First-principles data

Crystal & Space group & Theory & Poisson's ratio from the Hill-averaged bulk and shear moduli & Longitudinal acoustic velocity (polycrystalline average) [km s⁻¹] & Shear sound speed (polycrystalline) [km s⁻¹] & ΘD (elastic) [K] \\
\hline
lanthanum gallium oxide La₃GaO & No. 221 & GGA-PBEsol & 0.280 & 4.292 & 2.374 & 272.5 \\
MoRuNi2 & Pmm2 & GGA-PBEsol & 0.329 & 6.273 & 3.167 & 458.1 \\
MoRuRhPt intermetallic & No. 47 & GGA-PBEsol & 0.264 & 6.149 & 3.483 & 476.9 \\